Calculated properties

Within DFT (PBEsol), CdZn2S3 (P3m1, No. 156) is found to have a volume of the unit cell (12 atoms) of 251.9 Å³.

SrAuBi (F-43m) was studied in HSE06 hybrid DFT, where its volume of the unit cell (12 atoms) equals 362.6 Å³.

Within r2SCAN meta-GGA, Ga4NPAs2 (R3m, No. 160) is found to have a volume of the unit cell (hexagonal axes) of 460.9 Å³ and a number of atoms in the cell of 24.

Cs2NaZnF6 (Fm-3m, No. 225) was studied in SevenNet-l3i5 (machine-learned potential), where its volume of the unit cell (Z = 4) equals 700.7 Å³.

Within r2SCAN meta-GGA, Mg3ScBN4 (Cmcm) is found to have a volume of the unit cell of 394.9 Å³, a number of formula units Z of 4 and a volume per atom of 10.97 Å³.

MgLaAg (P-62m, No. 189) was studied in DFT (PBEsol), where its volume of the unit cell equals 226.1 Å³ and its number of atoms in the cell equals 9.

Within DFT (PBEsol), CsMg2Cd2As3 (P-4m2, No. 115) is found to have a volume of the unit cell of 212.3 Å³ and a number of atoms in the cell of 8.

Ga2Al3PAs4 (Imm2, No. 44) was studied in DFT (PBEsol), where its volume of the unit cell equals 445.2 Å³ and its number of formula units Z equals 2.

LaZnAs2 (P4/nmm) was studied in r2SCAN meta-GGA, where its volume of the unit cell (Z = 2) equals 178.3 Å³ and its volume per atom equals 22.29 Å³.

WMoS4 (Pm, No. 6) was studied in PBE+D3(BJ), where its volume of the unit cell equals 103.7 Å³ and its number of formula units Z equals 1.

Rb2KScF6 (I4/m) was studied in r2SCAN meta-GGA, where its volume of the unit cell equals 363.0 Å³, its number of formula units Z equals 2 and its volume per atom equals 18.15 Å³.

TlYS2 (R-3m) was studied in DFT (PBE), where its volume of the unit cell (hexagonal axes, 12 atoms) equals 319.2 Å³.